Simulation summary

r²SCAN gives the (021) surface of Ti3SnC (Cmcm) (ending in Ti over Sn) a work function of 4.3 eV.

r2SCAN shifted to the HSE06 gap gives SrCuF4 (I4_1/a, no. 88) a refractive index at 589 nm (across c) of 1.49 and a refractive index at 589 nm (along c) of 1.45.